First-principles data

Compound; Space group; Case; Functional; Remark; Result
Rb3VSe4; I-43m, cubic; -; DFT-LDA; -; lowest optical phonon at the zone centre (negative if imaginary) 45.14 cm⁻¹
ordered Na0.6Li0.4I; Imm2, orthorhombic; -; DFT (PBEsol); without LO-TO splitting; highest zone-center phonon 332 cm-1
Nb3Mo3AlSn; R3, rhombohedral; -; r2SCAN meta-GGA; -; "absorption of a small sphere in water (400 to 700 nm) 9.6 μm²/μm³; absorption of a small sphere in water (700 to 1350 nm) 3.7 μm²/μm³"
BaAg2Te2; Pnma, orthorhombic; -; HSE06 hybrid DFT; -; calculated least direct gap 1.47 eV
CsK2Ho(PO4)2; P-3m1, trigonal; Mg substitutional on Ho (Mg_Ho), in the growth that favours it most; r2SCAN with HSE06 band edges; further charges may be stable; formation energy with Fermi level at valence band top (charge -1) 2.59 eV
Ca2Ir2ZnGa3; Cm, monoclinic; -; r2SCAN meta-GGA; -; "width of hyperbolic range 0.00 eV; mean interband ε2 from 800 to 2500 nm 31"
RbNi6In4; P-3m1, trigonal; -; r2SCAN+rVV10; -; volume 18 Å³/atom
ZrFeCo; Imma, orthorhombic; -; r2SCAN+DMFT at 600 K with a fixed double counting; -; "daylight transmittance of a metal's 10 nm film by DMFT 14 %; paramagnet's gap in DMFT's optics 0.0 eV; weight of the conductivity under 0.5 eV by DMFT, as a share of the bands' 98 %; absorption coefficient at 5000 nm by DMFT 27.3 per μm; reflectance at 5000 nm by DMFT 83 %; solar absorptance of a flat surface by DMFT 32.7 %"
ordered ZnTe0.2Se0.8; I-4m2, tetragonal; -; r2SCAN meta-GGA; -; magnetic moment 0.0 μB/atom
amorphous Sb8Te74Se18; -; -; r2SCAN+rVV10; a learned potential made the glass; "density 5.648 g/cm³; Young's modulus 19.647 GPa; mean coordination 2.323; mean bond length 2.785 Å; formation energy 0.076 eV/atom"
Mn2FeAl3; P4/mmm, tetragonal; -; r2SCAN meta-GGA; -; calculated band gap 0.0 eV
monoclinic NbTe2; C2/m, monoclinic; gap: HSE06; Meep, on r2SCAN; -; "mask's difference in best focus between two pitches 8.1 nm; contrast of the mask's dense lines 95.2 %"